Calculated properties

Calculations on In3La2YGa3 (Amm2) with PBEsol yield a unit cell volume (Z = 2) of 432.0 Å³ and a volume per atom of 24.00 Å³.

Calculations on Mg2Zn3S2Se3 (R3m) with SOGGA yield a unit cell volume (hexagonal axes) of 668.2 Å³ and a number of atoms in the cell of 30.

With PET-OMat-S (machine-learned potential), we obtain for Sc5Ru4Pt (P4/mmm) a conventional cell volume of 167.9 Å³, a number of atoms in the cell of 10 and a volume per atom of 16.79 Å³.

With PBEsol, we obtain for TiPt4Cu (F-43m) a unit cell volume (24 atoms) of 383.3 Å³ and a volume per atom of 15.97 Å³.

Calculations on AgFe2SnC2O4F12 (C2/m) with r2SCAN+rVV10 yield a unit cell volume (44 atoms) of 632.3 Å³ and a volume per atom of 14.37 Å³.

Calculations on Tl2InTaS5 (P-1) with r2SCAN yield a unit-cell volume of 538.2 Å³ and a number of formula units Z of 2.

Calculations on A-type yttrium(III) oxide with r2SCAN+D3(BJ)-ATM yield a cell volume of 67.18 Å³, a number of atoms in the cell of 5 and a volume per atom of 13.44 Å³.

Calculations on caesium peroxide (Cmce) with r2SCAN yield a unit cell volume (16 atoms) of 420.1 Å³.

With HSE06, we obtain for Pt2CoAl2 (I4/mmm) a volume of the conventional unit cell of 145.3 Å³, a number of atoms in the cell of 10 and a volume per atom of 14.53 Å³.

With r2SCAN, we obtain for rutile-type PdF2 (P42/mnm) a unit cell volume (6 atoms) of 80.86 Å³ and a volume per atom of 13.48 Å³.

Calculations on SrMgO2 (P4/mmm) with r2SCAN+U yield a conventional cell volume of 55.80 Å³, a number of formula units Z of 1 and a volume per atom of 13.95 Å³.

With rVV10, we obtain for C9F5N (P-1) a unit cell volume (Z = 2) of 386.3 Å³ and a volume per atom of 12.88 Å³.

Calculations on Sn3ZnO4 (C2/m) with rev-vdW-DF2 yield a volume of the unit cell (32 atoms) of 548.4 Å³ and a volume per atom of 17.14 Å³.

Calculations on Sr4MgSi2N6 (Fddd) with r2SCAN yield a cell volume (104 atoms) of 1603 Å³.

Calculations on boron nitride (Fmm2) with r2SCAN+rVV10 yield a volume of the conventional unit cell (8 atoms) of 70.82 Å³.

Calculations on Cd3Zn3Te2S2Se2 (Cm) with r2SCAN+rVV10 yield a unit cell volume (24 atoms) of 623.8 Å³.